Nb₂AlC MAX phase (P6₃/mmc, hexagonal) by DFT (PBEsol) (remark: the same as without the splitting, since it is a metal in PBEsol) -> highest zone-center phonon frequency with LO-TO splitting 656 cm-1